Computed values

Sb4S2TeSeI4 (space group Pm, monoclinic) by PET-MAD-S 1.6+D3(BJ) (machine-learned potential) → cell volume 768.1 Å³, number of formula units Z 2, volume per atom 32.00 Å³
PbFCl-type BaFCl by DFT-LDA → unit-cell volume (6 atoms) 130.4 Å³
Mo3Ge (space group Pm-3m, cubic) by MACE-MPA-0 (machine-learned potential) → cell volume 60.31 Å³, number of atoms in the cell 4
LaCoNi4 (space group Cmmm, orthorhombic) by r²SCAN → conventional cell volume 170.6 Å³, number of formula units Z 2